First-principles data

Compound & Space group & Functional & Result \\
\hline
AgSCl₅ & Imma, #74 & r2SCAN+rVV10 & m_h* (DOS) 3.1 m0; hole effective density of states (Nv) at room temperature 1.4e+20 per cm³; energy separation between the two highest valence bands 0.03 eV \\
InSnF₃ & Cm, #8 & r2SCAN+rVV10 & m_h* (DOS) 0.90 m0; hole effective density of states (Nv) at room temperature 2.1e+19 per cm³ \\